Computed values

magnesium sulfide (space group R3m) by r²SCAN -> longitudinal e_max 0.47 C/m2, max. longitudinal piezo coefficient d 8.1 pC/N, largest piezoelectric shear constant d 12.0 pC/N, hydrostatic d coefficient magnitude 0.4 pC/N, max. longitudinal piezo voltage constant g 130 mV m/N, (k_t²)_max 3.9 %
huntite-type dysprosium aluminum borate by r²SCAN -> longitudinal e_max 0.95 C/m2, max. longitudinal piezo coefficient d 5.7 pC/N, largest piezoelectric shear constant d 12.8 pC/N, hydrostatic d coefficient magnitude 0.0 pC/N, max. longitudinal piezo voltage constant g 57.2 mV m/N, (k_t²)_max 2.5 %
CaB2N2H10 (space group C2) by r²SCAN+rVV10 and r²SCAN -> longitudinal e_max 0.43 C/m2, max. longitudinal piezo coefficient d 15.3 pC/N, hydrostatic d coefficient magnitude 7.6 pC/N, max. longitudinal piezo voltage constant g 259 mV m/N, (k_t²)_max 9.1 %, largest squared electromechanical coupling factor for thickness-shear vibration 8.9 %
BiNa₃O₃ (space group I4̄3m) by r²SCAN -> longitudinal e_max 0.02 C/m2, max. longitudinal piezo coefficient d 0.3 pC/N, largest piezoelectric shear constant d 0.6 pC/N, hydrostatic d coefficient magnitude 0.0 pC/N, max. longitudinal piezo voltage constant g 5.4 mV m/N, (k_t²)_max 0.0 %